DFT results

## IrCuCa2N2 [Pmmm]
r²SCAN results
states at the Fermi level per eV per atom of its element (Ca 3d): 0.069
states at the Fermi level per eV per atom of its element (Cu 3d): 0.21
states at the Fermi level per eV per atom of its element (Ir 5d): 0.40
states at the Fermi level per eV per atom of its element (N 2p): 0.25